Computed values

## Ti7VN8 (Fm-3m, no. 225)
r²SCAN results
computed band gap: 0.00 eV

## HfTa5N6 (P-6m2, no. 187), fixed HfZr5N6 cell
optB86b-vdW results
computed band gap: 0.00 eV

## zirconium nitride fluoride (P21/c, no. 14)
HSE06 results
computed band gap: 3.29 eV

## MgGaAs (C2, no. 5)
HSE06 results
computed band gap: 0.52 eV

## HfRuNiZn (Pmmm, no. 47)
LDA results
computed band gap: 0.00 eV

## ordered AgTe0.5SeS0.5 (Cc, no. 9)
r2SCAN+rVV10 results
computed band gap: 0.55 eV

## Cu3ZnFe4O12 (Im-3)
HSE06 results
computed band gap: 0.00 eV

## TixCe1−xO2 (x = 0.975) (Pbca, no. 61), random solid solution
HSE06 results
computed band gap: 3.88 eV

## ordered NbSe0.5S1.5 (R-3m, no. 166)
HSE06 results
computed band gap: 0.00 eV

## Zr2NiRuBi2 (I-42d, no. 122)
r²SCAN results
computed band gap: 0.54 eV

## Ni3B2 (Immm, no. 71), uniaxial [001] strain of +2%, laterally clamped
MS-PBEl results
computed band gap: 0.00 eV

## ZrSnO4 (Pmmm, no. 47)
HSE06 results
computed band gap: 3.74 eV